First-principles data

At the r2SCAN level, a (100) slab of MnGaGe (P4/nmm, #129) (film thickness 9.9 Å) (remark: doubtful: it includes the strain energy of another functional's geometry) shows a surface energy of 1.07 J/m².
At the r2SCAN level, a (10-12) slab of LiLa₂CCl₂ (P-3m1, #164) shows a surface energy of 0.54 J/m².
At the r2SCAN level, a (11-20) slab of gamma-MoC (film thickness 10.2 Å) (remark: doubtful: it includes the strain energy of another functional's geometry) shows a surface energy of 3.54 J/m².
According to PET-MAD-S 1.6+D3(BJ) (machine-learned potential), a (11-20) slab of In₅P₃As₂ (R3m, #160) (film thickness 8.4 Å) has a surface energy of 0.77 J/m².
At the r2SCAN+rVV10 level, a (100) slab of Li₃PS₄ (I-42m, #121) (film thickness 11.1 Å) shows a surface energy of 0.63 J/m².
According to PET-OMAD-S (machine-learned potential), a (100) slab of orthorhombic IrSi (film thickness 13.9 Å) has a surface energy of 2.76 J/m².
At the PBE level, the (0001) surface of LiBaPt (P63/mmc) shows a surface energy of 0.52 J/m².
According to r2SCAN+rVV10, a (0001) slab of ThNF (R-3m, #166) has a surface energy of 0.16 J/m².
At the SevenNet-0 (machine-learned potential) level, a (0001) slab of hcp Ni (film thickness 16.3 Å) shows a surface energy of 1.67 J/m². As measured, Ni (Fm-3m) has a mean surface energy of 1.81 J/m² (at the melting point).
At the r2SCAN level, a (11-21) slab of HfZr₂ (P6/mmm, #191) shows a surface energy of 2.03 J/m².
At the r2SCAN+rVV10 level, a (001) slab of LuAsSe (P4/nmm, #129) shows a surface energy of 0.56 J/m².
According to r2SCAN, a (100) slab of Zn₁₆PoS₁₅ (I-43m, #217) has a surface energy of 0.84 J/m².
According to r2SCAN, the (10-10) surface of AlInO3 (P63/mmc) (11.3 Å film) has a surface energy of 1.17 J/m².
According to r2SCAN, a (10-13) slab of WNiP₂ (P6₃/mmc, #194) (non-spin-polarized) has a surface energy of 1.61 J/m².
At the PBE level, a (10-11) slab of BaRh₂ (P6/mmm, #191) shows a surface energy of 0.76 J/m².
At the optB88-vdW level, the (010) surface of MgZnO2 (Pmc21) (22.4 Å film) (remark: doubtful: it includes the strain energy of another functional's geometry) shows a surface energy of 1.65 J/m².
According to MACE-MPA-0 (machine-learned potential), the (11-20) surface of NiAs-type CrTe (P63/mmc) (4.0 Å film) has a surface energy of 0.31 J/m².
According to PBEsol, a (110) slab of zinc-blende BSb (film thickness 7.4 Å) has a surface energy of 1.39 J/m².
According to r2SCAN, the (111) surface of BaRu2B2 (Fddd) has a surface energy of 1.04 J/m².
At the PBEsol level, the (11-20) surface of Nb2CN (P-6m2) (6.0 Å film) shows a surface energy of 2.99 J/m².
At the r2SCAN+rVV10 level, the (010) surface of BaBi2 (Cmcm) (another cut) shows a surface energy of 0.85 J/m².
According to PBE, a (010) slab of TaPt (Cmcm, #63) has a surface energy of 1.88 J/m².
According to PBEsol, a (11-20) slab of ZrWC₂ (P-6m2, #187) (film thickness 4.6 Å) has a surface energy of 2.78 J/m².
At the PET-MAD-S 1.6 (machine-learned potential) level, a (10-10) slab of wurtzite HgTe (film thickness 4.0 Å) shows a surface energy of 0.14 J/m².